* orthorhombic ordered Sr0.5Ca0.5Al2O4 (#44): DFT-r2SCAN root mean square displacement (RMSD) of Sr along the crystallographic a axis at 298 K 0.096 Å, root mean square displacement (RMSD) of Sr along the crystallographic b axis at 298 K 0.104 Å, √⟨u_c²⟩ of Sr at 298 K 0.110 Å, root mean square displacement (RMSD) of Ca along the crystallographic a axis at 298 K 0.086 Å, root mean square displacement (RMSD) of Ca along the crystallographic b axis at 298 K 0.081 Å, √⟨u_c²⟩ of Ca at 298 K 0.082 Å
* BaVO2(AsO4) (P21/c): DFT-r2SCAN root mean square displacement (RMSD) of Ba along the crystallographic a axis at 298 K 0.108 Å, root mean square displacement (RMSD) of Ba along the crystallographic b axis at 298 K 0.093 Å, √⟨u_c²⟩ of Ba at 298 K 0.101 Å, root mean square displacement (RMSD) of V along the crystallographic a axis at 298 K 0.090 Å, root mean square displacement (RMSD) of V along the crystallographic b axis at 298 K 0.077 Å, √⟨u_c²⟩ of V at 298 K 0.081 Å